Computed values

Calculations on Ca2BiSbO6 (space group C2/m) with LDA yield a unit cell volume (Z = 2) of 275.1 Å³ and a volume per atom of 13.75 Å³.
Calculations on BaCo2O4 (space group Ama2) with r2SCAN+U yield a unit cell volume of 432.0 Å³ and a number of atoms in the cell of 28.
Calculations on Zn2Cd2S3Se (space group P3m1) with Stillinger-Weber (force field) yield a unit cell volume of 182.9 Å³ and a number of formula units Z of 1.
With PET-OMat-S (machine-learned potential), we obtain for In4Cu2SbPSe4 (space group C222) a unit cell volume (Z = 2) of 653.4 Å³.
With PW91, we obtain for alpha-silicon nitride a unit cell volume (28 atoms) of 302.3 Å³ and a volume per atom of 10.80 Å³.
With PBE+U, we obtain for Hg3CoGd8 (space group P63mc) a unit cell volume (Z = 2) of 667.2 Å³.
Calculations on BiInSb2S3Te3 (space group Pm) with r2SCAN+D3(BJ) yield a unit cell volume of 288.0 Å³ and a number of formula units Z of 1.
With r2SCAN, we obtain for Al3YN4 (space group Cmc21) a unit cell volume (Z = 8) of 725.1 Å³.